Formula; Space group; Method; Result
GeGa2Te4; I-4m2; DFT (PBE); cell volume V (Z = 2) 394.3 Å³
ZnRbSeH; R-3m; DFT (PBEsol); cell volume V (hexagonal axes, 24 atoms) 537.7 Å³